Calculated properties

Calculations on BPO4 in Pc with PBE0 yield a magnetic moment per atom of 0.00 μB/atom.

With r²SCAN+U, we obtain for Mn2RbO3 in C2221, no. 20 a magnetic moment per atom of 0.00 μB/atom.

Calculations on rock-salt ScP in Fm-3m with r²SCAN+rVV10 yield a magnetic moment per atom of 0.00 μB/atom.

With r²SCAN+rVV10, we obtain for Li2TiO3 in C2/m a magnetic moment per atom of 0.00 μB/atom.

With r²SCAN+D4, we obtain for (CH4O)(Cl2) in P21, no. 4 a magnetic moment per atom of 0.00 μB/atom.

With r2SCAN, we obtain for CuH in Fm-3m a magnetic moment per atom of 0.00 μB/atom.

With r²SCAN+rVV10, we obtain for BaNb2WSe6 in P-6 a magnetic moment per atom of 0.00 μB/atom.

With r2SCAN, we obtain for Cr2W2P3N in P3m1, no. 156 a magnetic moment per atom of 0.45 μB/atom.

With r²SCAN+rVV10, we obtain for Cs2CeCl6 in Fm-3m a magnetic moment per atom of 0.00 μB/atom.

With r²SCAN+rVV10, we obtain for Mn2SbBr in R-3m a magnetic moment per atom of 0.00 μB/atom.

Calculations on CoLi2CsH6 in Cmmm, no. 65 with PBE yield a magnetic moment per atom of 0.00 μB/atom.

Calculations on In2AuEu in Cmcm, no. 63 with PBE yield a magnetic moment per atom of 1.76 μB/atom.

With r²SCAN+U, we obtain for Co3Pr4O10 in I4/mmm, no. 139 (remark: 4f moments left out) a magnetic moment per atom of 0.29 μB/atom.

With rev-vdW-DF2, we obtain for Bi8Te3 in R-3m, no. 166 a magnetic moment per atom of 0.00 μB/atom.

With r²SCAN+rVV10, we obtain for Mo2SbS2 in P21/m, no. 11 a magnetic moment per atom of 0.00 μB/atom.

Calculations on ZnMgS2 in I-42d, no. 122 with r2SCAN yield a magnetic moment per atom of 0.00 μB/atom.